Zr5NiSb3 (P63/mcm)
functional: PBEsol+DMFT at 600 K with a fixed double counting
minimum of the magnetic-ion character at the VBM and at the CBM (DMFT, 0 if gapless or if the gap is set by a wide band): 0.00 %
electronic heat capacity coefficient by DMFT: 18.18 mJ/(mol K²)